Simulation summary

Task: estimate the PBE result for Mo₅W₃ (space group No. 229).
Answer: unit cell volume 254.1 Å³ and number of atoms in the cell 16

Q: What does LDA give for In4PAs3 (space group Amm2)?
A: The unit cell volume is 434.9 Å³, the number of formula units Z is 2 and the volume per atom is 27.18 Å³.

Task: estimate the r2SCAN+rVV10 result for gallium(II) sulfide (GaS) (space group No. 166).
Answer: unit cell volume (hexagonal axes, Z = 6) 260.6 Å³

Q: What does PBEsol give for SnSeS (space group P2/m)?
A: The unit cell volume (6 atoms) is 147.8 Å³ and the volume per atom is 24.64 Å³.

Q: What does HISS give for TaFe₄Hg (space group No. 216)?
A: The unit cell volume (Z = 4) is 350.2 Å³ and the volume per atom is 14.59 Å³.

Task: estimate the PBEsol result for SiGe (space group No. 164).
Answer: unit cell volume 85.05 Å³ and number of formula units Z 2

Task: estimate the vdW-DF3-opt2 result for Cu3Au-type Pd₃Sn.
Answer: unit cell volume (4 atoms) 64.24 Å³

Q: What does r2SCAN give for Bi₂ZnO₆ (space group No. 136)?
A: The unit cell volume is 230.4 Å³ and the number of formula units Z is 2.

Q: What does PBE give for FeCoB (space group Fmmm)?
A: The unit cell volume is 212.5 Å³, the number of formula units Z is 8 and the volume per atom is 8.853 Å³.

Q: What does r2SCAN give for MgSi₂O₅ (space group No. 2)?
A: The unit cell volume is 438.1 Å³, the number of formula units Z is 4 and the volume per atom is 13.69 Å³.

Q: What does rigid-ion Morse (force field) give for Mg₃ZnO₄ (space group No. 139)?
A: The unit cell volume is 150.5 Å³, the number of formula units Z is 2 and the volume per atom is 9.409 Å³.

Task: estimate the r2SCANh result for CsRb₁₁(OCN)₁₂ (space group No. 5).
Answer: unit cell volume 1765 Å³ and number of formula units Z 2

Q: What does r2SCAN+rVV10 give for Zr₂Sb₂S₇ (space group No. 12)?
A: The unit cell volume (Z = 2) is 546.7 Å³.

Task: estimate the HSE06+D3 result for CdAlSbTe (space group No. 25).
Answer: unit cell volume (4 atoms) 122.4 Å³

Task: estimate the HSE06 result for Ru₇RhNi₂ (space group No. 156).
Answer: unit cell volume 127.8 Å³ and number of atoms in the cell 10

Task: estimate the HSE06+D3 result for bismuth trifluoride (BiF₃) (space group No. 63) (remark: doubtful: two programs disagree under rev-vdW-DF2).
Answer: unit cell volume 219.1 Å³ and number of atoms in the cell 16

Task: estimate the SCAN result for Al₅P₃Sb₂ (space group No. 119).
Answer: unit cell volume 473.6 Å³ and number of formula units Z 2

Task: estimate the PBEsol result for Ca₄Ga₂N (space group No. 141).
Answer: unit cell volume (28 atoms) 627.2 Å³

Q: What does r2SCAN+rVV10 give for KAuS₂ (space group No. 127)?
A: The unit cell volume (Z = 2) is 191.9 Å³.

Q: What does B3LYP give for tetragonal dimanganese antimonide (space group No. 129)?
A: The unit cell volume is 125.3 Å³, the number of atoms in the cell is 6 and the volume per atom is 20.89 Å³.

Q: What does r2SCAN give for InPb2Bi (space group R-3m)?
A: The unit cell volume (hexagonal axes) is 362.9 Å³, the number of formula units Z is 3 and the volume per atom is 30.24 Å³.

Task: estimate the MACE-MPA-0 (machine-learned potential) result for Ag₂VPO₆ (space group No. 12).
Answer: unit cell volume (40 atoms) 533.1 Å³

Task: estimate the r2SCAN result for MgCu2Al3 (space group P4/mmm).
Answer: unit cell volume (Z = 1) 88.94 Å³

Task: estimate the PBE result for LaScAl₂O₆ (space group No. 15).
Answer: unit cell volume 509.6 Å³ and number of formula units Z 4

Task: estimate the LDA result for AuGa (space group No. 187).
Answer: unit cell volume (2 atoms) 36.57 Å³

Q: What does r2SCAN+rVV10 give for rubidium iodate (RbIO₃) (space group No. 160)?
A: The unit cell volume (hexagonal axes, 15 atoms) is 270.5 Å³.

Task: estimate the r2SCAN result for MgCdSe₂ (space group No. 122).
Answer: unit cell volume 440.1 Å³ and number of formula units Z 4

Q: What does CHGNet 0.3.0+D3(BJ) (machine-learned potential) give for GaAl₄As₅ (space group No. 44)?
A: The unit cell volume is 450.5 Å³ and the number of formula units Z is 2.

Task: estimate the revPBE result for rock-salt TaC (space group Fm-3m).
Answer: unit cell volume (8 atoms) 90.48 Å³ and volume per atom 11.31 Å³

Task: estimate the r2SCAN result for MgMnSn₂O₆ (space group No. 146).
Answer: unit cell volume (hexagonal axes, Z = 3) 349.3 Å³ and volume per atom 11.64 Å³

Q: What does EAM (force field) give for FePdPt3 (space group P-1)?
A: The unit cell volume (Z = 2) is 140.2 Å³ and the volume per atom is 14.02 Å³.

Q: What does LDA give for zinc-blende CdS (space group F-43m)?
A: The unit cell volume (Z = 4) is 189.9 Å³.